First-principles data

[Monte Carlo on r2SCAN's valleys] BeSiS₃ (C222₁), bands: r2scan, direction: fastest, kelvin: 300, field: 20, length: 50: Monte Carlo electron mobility along the field = 300 cm² V⁻¹ s⁻¹